DFT results

Crystal & Space group & Functional & Result \\
\hline
BaCaTe$_2$ & R$\bar{3}$m, no. 166 & r2SCAN+rVV10 & unit cell volume (hexagonal axes, 24 atoms) 895.4 Å³; volume per atom 37.31 Å³ \\
A15 Ti$_3$Pd & - & DFT-r2SCAN & unit cell volume (8 atoms) 129.2 Å³ \\
W2Ta & Fmmm & PET-MAD-S 1.6 (machine-learned potential) & unit cell volume 198.5 Å³; number of atoms in the cell 12; volume per atom 16.54 Å³ \\
Ba$_2$Ga$_5$Sn$_3$ & P$\bar{4}$m2, no. 115 & DFT-r2SCAN & unit cell volume 264.6 Å³; number of atoms in the cell 10; volume per atom 26.46 Å³ \\